tetragonal Ba4Bi2O in I4mm, T = 300 K; r2SCAN+rVV10; lattice heat conductivity 1.3 W/m-K; monoisotopic lattice thermal conductivity 1.3 W/m-K; lattice thermal conductivity at a crystallite size of 100 nm 1.1 W/m-K; lattice heat diffusivity 1.2 mm²/s; ρc_v 1.09 MJ/(m³ K); heat-capacity-weighted anharmonic linewidth (% of frequency) 3.4
orthorhombic CuAlZrS4 in Imma, T = 300 K; DFT (r2SCAN); κph ∥ a 3.2 W/m-K; lattice contribution to the b-axis thermal conductivity 3.1 W/m-K; κ_lat (c axis) 2.5 W/m-K
rhombohedral CdGa4Sb4Se in R3m, T = 600 K; r2SCAN+rVV10; lattice heat conductivity 4.6 W/m-K; monoisotopic lattice thermal conductivity 4.6 W/m-K; lattice thermal conductivity at a crystallite size of 100 nm 2.8 W/m-K; lattice heat diffusivity 3.2 mm²/s; ρc_v 1.44 MJ/(m³ K); heat-capacity-weighted anharmonic linewidth (% of frequency) 2.3
cubic Ba2ScRuO6 in Fm-3m, T = 300 K; DFT (r2SCAN); lattice heat conductivity 9.5 W/m-K; monoisotopic lattice thermal conductivity 9.6 W/m-K; lattice thermal conductivity at a crystallite size of 100 nm 5.5 W/m-K; lattice heat diffusivity 3.8 mm²/s; ρc_v 2.50 MJ/(m³ K); heat-capacity-weighted anharmonic linewidth (% of frequency) 1.7
trigonal YCuS2 in P3m1, T = 300 K; DFT (r2SCAN); lattice heat conductivity 3.2 W/m-K; monoisotopic lattice thermal conductivity 3.2 W/m-K; lattice thermal conductivity at a crystallite size of 100 nm 2.0 W/m-K; lattice heat diffusivity 1.7 mm²/s; ρc_v 1.89 MJ/(m³ K); heat-capacity-weighted anharmonic linewidth (% of frequency) 3.7
monoclinic RbSn4S8 in C2/m, T = 300 K; r2SCAN+rVV10 (remark: metallic, and in good metals electrons carry most of the heat; the lattice part leaves out scattering by electrons, so may be too high); κph ∥ a 3.3 W/m-K; lattice contribution to the b-axis thermal conductivity 3.3 W/m-K; κ_lat (c axis) 1.4 W/m-K
Li3MnO4 in Pmn21, at 600 K; r2SCAN+U; κph ∥ a 6.7 W/m-K; lattice contribution to the b-axis thermal conductivity 5.4 W/m-K; κ_lat (c axis) 8.2 W/m-K
monoclinic Rh2Al9 in P2_1/c, T = 300 K; DFT (r2SCAN) (remark: metallic, and in good metals electrons carry most of the heat; the lattice part leaves out scattering by electrons, so may be too high); κph ∥ a 2.5 W/m-K; lattice contribution to the b-axis thermal conductivity 2.4 W/m-K; κ_lat (c axis) 2.5 W/m-K